Simulation summary

| Crystal | Space group | Case | Functional | Calculated band gap E<sub>g</sub> [eV] |
|---|---|---|---|---|
| K<sub>4</sub>IBrCl<sub>2</sub>F<sub>4</sub> | Amm2 | - | r2SCAN0 | 4.3 |
| SiH3F | P21/c | +1.5% shear strain between [001] and [010] | HSE06+D3 | 7.6 |